First-principles data

r2SCAN+rVV10 shifted to the HSE06 gap gives Cs₄HSeCl (#107) a refractive index perpendicular to the c axis at 589 nm of 1.89 and an index of refraction along c at a wavelength of 589 nm of 1.88.

r2SCAN+rVV10 shifted to the HSE06 gap gives RbSnAs (#156) a refractive index perpendicular to the c axis at 589 nm of 3.87 and an index of refraction along c at a wavelength of 589 nm of 2.80.